Ag5Ni2F12 (No. 12) by r2SCAN+U -> ΔHf -1.59 eV per atom
P-3m1 CaMg2N2(0001) on Pn-3m SiC2N4(111) by r2SCAN+rVV10 -> d_min (film–substrate) 1.65 Å
R-3m KLuS2(10-14)/Pnma CsPbBr3(010) heterojunction by r2SCAN+rVV10 with HSE06 band edges -> band offset VBM(KLuS2) − VBM(CsPbBr3) -0.382 eV, band offset CBM(KLuS2) − CBM(CsPbBr3) 1.23 eV
Ba4Pt3Zn (No. 25) by r2SCAN meta-GGA -> density of states at the Fermi energy 0.50 per eV per atom
La3GaO6 (No. 36), at 300 kelvin by r2SCAN meta-GGA -> median phonon MFP for thermal transport 44 nm, median group velocity of heat-carrying phonons 2.6 km s⁻¹, median relaxation time τ of the heat carriers 13 ps
Pnma Ni2Si(100) deposited on C2/c BiVO4(010) by r2SCAN+rVV10 -> d_min (film–substrate) 1.85 Å, interface dipole barrier -0.578 eV
Ag3Cd3Ga11Te20 (No. 146) by HSE06 hybrid DFT -> theoretical electronic band gap 1.92 eV
CuReCl6 (No. 12) by r2SCAN meta-GGA -> paramagnetic Curie temperature θp -30 K
Sc2NSe (R-3m) by r2SCAN meta-GGA -> theoretical electronic band gap 0.00 eV
BaHg(SeO3)2 (No. 148) by r2SCAN meta-GGA -> per-atom electron population of the occupied O(2p) states 5.0, occupied O 2p band center relative to the valence band maximum -2.68 eV
Rh3Ni3Ru2Al8 (No. 123), biaxially strained by -0.5% in the (001) plane by r2SCAN meta-GGA -> perpendicular strain ε⊥ along the (001) normal 0.432 %
WMo3Te2Se2S4 (P3m1), at 300 K by r2SCAN+rVV10 (remark: metallic, and in good metals electrons carry most of the heat; the lattice part leaves out scattering by electrons, so may be too high) -> phonon thermal conductivity along the a axis 60 W/m·K, κL along b 60 W/m·K, c-axis lattice thermal conductivity 0.90 W/m·K
ErSCl (No. 59) by r2SCAN+rVV10 -> specific heat at constant volume at 298 K 0.297 J/(g K)
Pb5SSe4 (No. 12) by r2SCAN+rVV10 (remark: doubtful) -> direction-averaged hole mass mh (harmonic mean) 0.128 m_e
Mg4PdIn3 (No. 123) by r2SCAN meta-GGA -> interband contribution to ε2 at 3 eV 7.5, interband contribution to ε2 at 5 eV 2.3
La3Cu2Al3 (Cmcm) by r2SCAN meta-GGA -> density of states at the Fermi energy 0.61 per eV per atom